Simulation summary

At the r2SCAN+rVV10 level, Ba2 Cd1 F2 O2 in I4/mmm shows a unit cell volume (Z = 2) of 255.8 Å³.
According to r²SCAN, Ag5 Nb1 in P4/mmm has a unit cell volume of 103.7 Å³ and a number of formula units Z of 1.
At the HSE level, Na3 S1 Se3 Ta1 in Cm shows a unit cell volume of 503.2 Å³ and a number of formula units Z of 2.
At the r²SCAN level, Ni3 Se1 in Cmcm (remark: doubtful: it relaxed to a cell whose proportions differ from the given one's by over 8%) shows a unit cell volume (Z = 4) of 198.0 Å³.
According to r2SCAN+U+rVV10, Cu2 Fe1 La1 Mn1 O12 Tc3 in P1 has a unit cell volume (20 atoms) of 215.6 Å³.
At the HSE level, Ge1 Si7 in Cm shows a unit cell volume of 326.7 Å³, a number of atoms in the cell of 16 and a volume per atom of 20.42 Å³.
At the r²SCAN level, Br2 Ga1 I1 in P6_3/mmc shows a unit cell volume of 323.8 Å³, a number of atoms in the cell of 8 and a volume per atom of 40.48 Å³.
At the HSE06+D3 level, Cd1 Cu1 Ga1 S3 in Cm shows a unit cell volume of 241.6 Å³ and a number of formula units Z of 2.